With PBEsol, we obtain for tetragonal CrZn₄ (space group I4/m) a unit cell volume of 138.6 Å³ and a number of atoms in the cell of 10.
With r²SCAN, we obtain for cubic Y₂AgGa (space group Fm-3m) a unit cell volume of 375.2 Å³ and a number of formula units Z of 4.
Calculations on Sr3SSe2 (space group Immm) with PET-OMat-S (machine-learned potential) yield a conventional cell volume (12 atoms) of 361.7 Å³.
With SevenNet-l3i5 (machine-learned potential), we obtain for tetragonal SnO₂ (space group I4/m) a cell volume V (Z = 8) of 376.7 Å³.
With PBEsol, we obtain for orthorhombic Na₄Be₄AsP₃ (space group Imm2) a conventional cell volume of 414.8 Å³ and a number of formula units Z of 2.
Calculations on Ta2Ru3Al (space group P4/mmm) with SevenNet-l3i5 (machine-learned potential) yield a cell volume of 91.48 Å³, a number of formula units Z of 1 and a volume per atom of 15.25 Å³.
Calculations on CaSnO3 (space group P4mm) with MACE-MPA-0+D3(BJ) (machine-learned potential) yield a unit-cell volume (Z = 1) of 67.52 Å³ and a volume per atom of 13.50 Å³.
With PET-MAD-S 1.6 (machine-learned potential), we obtain for Nb11Mo (space group Immm) a cell volume (Z = 2) of 432.4 Å³.
With LDA, we obtain for monoclinic TiS₂ (space group C2/m) a unit cell volume of 494.4 Å³ and a number of atoms in the cell of 24.
Calculations on cubic LiRuPb₂ (space group Fm-3m) with PBEsol yield a unit-cell volume (16 atoms) of 299.8 Å³ and a volume per atom of 18.74 Å³.
Calculations on orthorhombic CaY₄Sb₅ (space group Immm) with r2SCAN+rVV10 yield a cell volume V of 600.2 Å³ and a number of atoms in the cell of 20.
Calculations on Ag3Pb3AuSb (space group Pmm2) with PET-OMAD-S (machine-learned potential) yield a volume of the unit cell (8 atoms) of 186.5 Å³ and a volume per atom of 23.32 Å³.
With PET-MAD-S 1.6 (machine-learned potential), we obtain for monoclinic PbNb₂O₆ (space group C2/m) a unit-cell volume (Z = 2) of 268.9 Å³.
Calculations on orthorhombic Ba₃Nb₂SnO₉ (space group Cmmm) with SevenNet-l3i5 (machine-learned potential) yield a volume of the conventional unit cell (Z = 2) of 437.2 Å³.
Calculations on monoclinic BaSrZnAsSb (space group Pm) with rev-vdW-DF2 yield a volume of the unit cell (10 atoms) of 335.4 Å³.
With AM05, we obtain for tetragonal LaTi₂Zn (space group P4/mmm) a cell volume V (Z = 1) of 77.14 Å³.
With PET-OMAD-S+D3(BJ) (machine-learned potential), we obtain for delafossite YCuO₂ (space group R-3m) a unit-cell volume (hexagonal axes, Z = 3) of 177.0 Å³.
With HSE06+D3, we obtain for tetragonal Ba₃Hf₂O₇ (space group I4/mmm) a unit cell volume of 369.1 Å³ and a number of formula units Z of 2.
Calculations on hexagonal BaTa₃Zn₅ (space group P-6m2) with r²SCAN yield a unit cell volume (9 atoms) of 184.1 Å³.
Calculations on orthorhombic Sr₂AuZn (space group Amm2) with r2SCAN+rVV10 yield a volume of the unit cell of 237.6 Å³, a number of atoms in the cell of 8 and a volume per atom of 29.70 Å³.
Calculations on K5V3F20 (space group P21/c) with r2SCAN+rVV10 yield a unit cell volume (Z = 2) of 773.4 Å³.
Calculations on cubic Al₃Ge (space group Fm-3m) with r²SCAN yield a unit cell volume of 270.1 Å³ and a number of atoms in the cell of 16.
With SevenNet-0 (machine-learned potential), we obtain for orthorhombic TaTiRu₆ (space group Pmm2) a unit-cell volume (8 atoms) of 117.0 Å³.
Calculations on La3ZnCdSn2 (space group Imm2) with PBEsol yield a cell volume V of 399.2 Å³ and a number of atoms in the cell of 14.
Calculations on cubic ReO₃ with MACE-MPA-0 (machine-learned potential) yield a unit-cell volume (4 atoms) of 54.47 Å³.
With MACE-MPA-0 (machine-learned potential), we obtain for hexagonal PtCu₄In (space group P-6m2) a unit cell volume of 87.07 Å³ and a number of atoms in the cell of 6.
With LDA, we obtain for hexagonal U₂Fe₃Si (space group P6₃/mmc) a conventional cell volume (Z = 2) of 159.6 Å³.
With r²SCAN, we obtain for hexagonal W₄IrC₃ (space group P-6m2) a unit cell volume (8 atoms) of 92.80 Å³.
Calculations on orthorhombic BaAg₂GeTe₄ (space group I222) with r2SCAN+rVV10 yield a conventional cell volume of 511.4 Å³ and a number of formula units Z of 2.
With r²SCAN, we obtain for Ti15MnC13 (space group R3m) a volume of the unit cell (hexagonal axes) of 968.3 Å³, a number of formula units Z of 3 and a volume per atom of 11.13 Å³.
Calculations on rhombohedral PtHfSe₂S₂ (space group R-3m) with r2SCAN+D4 yield a conventional cell volume (hexagonal axes, 18 atoms) of 415.8 Å³.
Calculations on monoclinic MgZn₃O₄ (space group Cm) with rigid-ion Morse (force field) yield a cell volume of 187.8 Å³ and a number of formula units Z of 2.